{"formula": "C12H6O4S4", "sg": "P21/c", "xc": "r2SCAN+rVV10", "unit cell volume [Å³]": 622.4, "number of atoms in the cell": 52, "volume per atom [Å³]": 11.97}
{"formula": "Ni3Pt5Pd6Al2", "sg": "C2", "xc": "SevenNet-l3i5 (machine-learned potential)", "unit cell volume [Å³]": 464.8, "number of formula units Z": 2, "volume per atom [Å³]": 14.53}
{"formula": "PtTe", "sg": "R-3m", "xc": "r2SCAN+rVV10", "unit cell volume (hexagonal axes, Z = 6) [Å³]": 285.5}
{"formula": "RbCu3Se2", "sg": "C2/m", "xc": "r2SCAN+rVV10", "unit cell volume [Å³]": 481.2, "number of formula units Z": 4}
{"formula": "InPO4", "sg": "Pnma", "xc": "PET-OMat-S (machine-learned potential)", "unit cell volume [Å³]": 310.4, "number of formula units Z": 4}
{"formula": "BeAl2SiN4", "sg": "Pmn21", "xc": "DFT-HSE06", "unit cell volume [Å³]": 149.4, "number of formula units Z": 2}
{"formula": "ScYN2", "sg": "P4/mmm", "xc": "DFT-r2SCAN", "unit cell volume (4 atoms) [Å³]": 52.68}
{"formula": "W2Mo2S3Se5", "sg": "P3m1", "xc": "PBE+D3(BJ)", "unit cell volume (12 atoms) [Å³]": 226.0}
{"formula": "Hf4GaP", "sg": "I422", "xc": "DFT-r2SCAN", "unit cell volume [Å³]": 222.5, "number of formula units Z": 2}
{"formula": "GeSiO4", "sg": "Cmmm", "xc": "vdW-DF2", "unit cell volume [Å³]": 113.4, "number of atoms in the cell": 12, "volume per atom [Å³]": 9.449}
{"formula": "BaCaO2", "sg": "P4/mmm", "xc": "DFT (LDA)", "unit cell volume (4 atoms) [Å³]": 68.29}
{"formula": "YNi2Zn", "sg": "Pmma", "xc": "r2SCAN+rVV10", "unit cell volume (Z = 2) [Å³]": 125.5}